First-principles data

amorphous Zr0.57La0.35Hf0.08O1.825
functional: r2SCAN+rVV10
remark: a learned potential made the glass
density: 6.039 g/cm³
modulus of elasticity in tension: 112 GPa
average cation coordination number: 6.63
avg. bond length: 2.266 angstrom
E_form: -3.72 eV/atom

B3 beryllium monosulfide, (110) biaxial strain, ε = -1%
functional: r²SCAN
density: 2.394 g/cm³
average distance from each atom to its closest neighbor: 2.093 angstrom
shortest S–neighbor distance in the first coordination shell: 2.093 angstrom
longest center-to-vertex distance in the S coordination polyhedron: 2.105 angstrom
strain perpendicular to the (110) plane: 0.474 %
experiment: unstrained BeS (F-43m): density = 2.4 g/cm³ (298 K)

Ag16BiMg8Ga7F56 (C2/m)
functional: r²SCAN
density: 5.30 g/cm³
energy relative to competing phases: 9 meV atom⁻¹
cohesive energy: 4.02 eV/atom

amorphous W0.61Zr0.13Ti0.09Si0.17
functional: r²SCAN
remark: a learned potential made the glass
density: 13.284 g/cm³
E_form: 0.069 eV/atom